DFT results

Formula  Symmetry  Functional  Result
monoclinic NiMn(PO$_{4}$)$_{2}$  No. 11  r2SCAN+U  volume of the unit cell 255.4 Å³; number of atoms in the cell 24; volume per atom 10.64 Å³
monoclinic cesium scandium telluride CsSc$_{6}$Te$_{8}$  No. 10  r²SCAN  unit cell volume (Z = 1) 492.4 Å³; volume per atom 32.83 Å³
alpha-ThSi2-type LaSi2  I41/amd  r2SCAN+D3  unit cell volume (Z = 4) 257.5 Å³; volume per atom 21.46 Å³
rhombohedral ordered Sc$_{0.25}$Al$_{0.75}$N  No. 160  PET-MAD-S 1.6 (machine-learned potential)  cell volume V (hexagonal axes, 24 atoms) 273.7 Å³
SnGe3Si6  I-4m2  GFN1-xTB (tight binding)  volume of the unit cell 470.3 Å³; number of formula units Z 2
rhombohedral Cd$_{5}$SSe$_{4}$  No. 160  Stillinger-Weber (force field)  cell volume V (hexagonal axes) 812.8 Å³; number of formula units Z 3
hexagonal Zn$_{2}$SeTe  No. 187  MACE-MPA-0 (machine-learned potential)  cell volume V 86.81 Å³; number of formula units Z 1
orthorhombic Pr$_{2}$O$_{2}$(CO$_{3}$)  No. 42  r²SCAN  volume of the conventional unit cell 445.8 Å³; number of formula units Z 4
tetragonal barium manganese phosphide BaMn$_{2}$P$_{2}$  No. 139  HSE  volume of the unit cell (Z = 2) 221.6 Å³
Ni2AuSn  Cmcm  GGA-PBEsol  unit cell volume 228.0 Å³; number of atoms in the cell 16; volume per atom 14.25 Å³
tetragonal AuAg$_{2}$In intermetallic  No. 139  GGA-PBEsol  unit cell volume 142.2 Å³; number of formula units Z 2
orthorhombic Sc$_{4}$SbTe$_{3}$  No. 25  r2SCAN+D3(BJ)-ATM  volume of the conventional unit cell (Z = 1) 203.5 Å³